DFT results

tetragonal VCoRu2 in No. 123 by DFT-r2SCAN => elastic constant (C11) 369 GPa, elastic constant (C12) 190 GPa, elastic constant (C13) 221 GPa, elastic constant (C33) 363 GPa, elastic constant (C44) 184 GPa, elastic constant (C66) 185 GPa
rhombohedral Ba6Sr7 in No. 166 by DFT-r2SCAN => nearest neighbours (Sr–Sr) 4.07 Å, nearest neighbours (Ba–Ba) 4.08 Å, nearest neighbours (Ba–Sr) 4.50 Å
GaAs(110) on top of CdSnP2(110) by r²SCAN+rVV10 with dielectric-dependent hybrid r²SCAN band edges (remark: not checked against measurements) => valence offset (film less substrate) 0.30 eV, conduction offset (film less substrate) 0.36 eV
Mg2YAg in F-43m by optPBE-vdW => formation energy -0.20 eV per atom
Au5Sn in R32 by AM05 => density of states within about 0.4 eV of the Fermi level 0.263 states/eV per atom
orthorhombic GaRhS3 in No. 62, at 600 kelvin by DFT-r2SCAN => median free path (heat carriers) 44 nm, median speed (heat carriers) 2.4 km/s, median lifetime (heat carriers) 17 ps
Zn2Ga2O5 in Cmc21 by DFT-r2SCAN => volume 10.5 Å³ per atom
Ag2CO3 in P21/m, (100) surface, ending in 2 O over 2 Ag, from the bulk band edges by DFT-r2SCAN => surface ionization energy 5.42 eV
chalcopyrite ZnGeAs2 by DFT-r2SCAN => calculated least direct gap 0.60 eV [experiment: band gap = 1.15 eV (chalcopyrite, 300 K)]
hexagonal Zr3Ni2RhGa3 in No. 189 by DFT-r2SCAN => interband ε2 (3 eV) 19, interband ε2 (5 eV) 9.5
trigonal CsAgSnF6 in No. 149 by DFT-r2SCAN => calculated least direct gap 3.16 eV, calculated band gap with spin-orbit coupling 3.05 eV
CaIn2P2 in P63/mmc by full matrix elements in PBEsol, on HSE06's bands => electron mobility from full matrix elements 350 cm²/(V s), hole mobility from full matrix elements 330 cm²/(V s)
cubic RhCu2Al in No. 216 by DFT-PBEsol => formation energy -0.38 eV per atom
Ca2Cu3AgGa4 in P-4m2 by DFT-r2SCAN => unscreened plasma energy of free electrons 6.45 eV, least unscreened plasma energy over polarisations 5.74 eV, lowest plasmon 12.31 eV, plasmonic quality −ε1/ε2 at 633 nm 1.3, sunlight absorbed by an opaque piece 24 %, daylight through a 10 nm film 34 %
monoclinic Bi2MgHfO6 in No. 14 by DFT-r2SCAN => electrons per atom (filled shells, O 2p) 5.1, band centre from the valence band top (filled shells, O 2p) -2.57 eV
cubic Au7Pb in No. 225 by DFT-PBEsol => volume 18.1 Å³ per atom
CaLaCuSe3 in Cmcm by r²SCAN+rVV10 => hole mass (along a) 1.6 m_e, hole mass (along b) 1.6 m_e, hole mass (along c) 1.6 m_e
MgGa2GeN4 in I-42m by DFT-r2SCAN => calculated least direct gap 2.57 eV
monoclinic Ag3CrCl7 in No. 8 by r²SCAN+U+rVV10 => site moments (Cr) 2.72 μB
Tl3BiO3 in P213 by DFT-r2SCAN => formation energy -0.86 eV per atom
K6Br5F in C2/m by r²SCAN+rVV10 => mean electron effective mass 0.41 electron masses
rhombohedral InNbO3 in No. 148 by r²SCAN with spin–orbit coupling (remark: The undoped crystal's own electrons and holes change the coefficient by 10 μV/K or more up to 10¹⁸ per cm³ at 900 K, and the second set's often at heavier doping and lower temperature too. Those values hang on the gap, and on giving electrons and holes the same relaxation time. r2SCAN usually makes a gap too narrow. HSE06 gives these bands a gap of 1.53 eV) => undoped Seebeck coefficient with scattering by density of states (600 K) 885 μV/K, undoped Seebeck coefficient with scattering by density of states (900 K) 589 μV/K
C4H6O4 in P21/c by r²SCAN+SOC => calculated band gap 3.81 eV
trigonal SrCaAu2Ga2 in No. 164, -3% uniaxial deformation along [0001] by DFT-HSE06 (remark: doubtful: the k-mesh, or the interpolation on it, may be too coarse) => density of states within about 0.2 eV of the Fermi level 0.380 states/eV per atom
monoclinic Sr3B6O11F2 in No. 4, Va_Sr, Wyckoff position 2a (0.44, 0.64, 0.47) by DFT-HSE06 => transition level above valence band (-1/-2) 1.31 eV, transition level below conduction band (-1/-2) 5.94 eV
orthorhombic AcH(CN2) in No. 63 by r²SCAN shifted to the HSE06 gap => onset of direct absorption at 1 per μm 4.64 eV, calculated onset above band gap 0.05 eV, onset of direct absorption at 10 per μm 5.08 eV, direct absorption at 589 nm 0.00 per μm, efficiency of an ideal solar cell 0.5 μm thick by direct absorption 0.0 %
chalcopyrite AgGaS2 in I-42d, self-trapped hole by DFT-r2SCAN (remark: no self-trapped carrier was found) => trapping energy 0.00 eV
tetragonal Y2ScZn in No. 99 by DFT-r2SCAN => density 4.62 g/cm³
monoclinic SrCa3U2N6 in No. 12 by DFT-r2SCAN => sizes of spin moments (with spin-orbit coupling, U) 0.78 μB
Ba2CuZn in P63/mmc, Fe substituting for Cu, 1 in 8 by r²SCAN+rVV10 (remark: doubtful) => spin polarisation near the Fermi level 2.65 %, net spin moment of the cell 3.155 μB
ScMg2Zr4 in Cmmm by DFT-r2SCAN => reflectance (450 nm) 59 %, reflectance (550 nm) 58 %, reflectance (633 nm) 60 %, reflectance (650 nm) 61 %
CsAlH4 in Pnma by DFT-r2SCAN => rms displacement at 298 K (Cs, a) 0.191 Å, rms displacement at 298 K (Cs, b) 0.220 Å, rms displacement at 298 K (Cs, c) 0.200 Å, rms displacement at 298 K (Al, a) 0.207 Å, rms displacement at 298 K (Al, b) 0.214 Å, rms displacement at 298 K (Al, c) 0.203 Å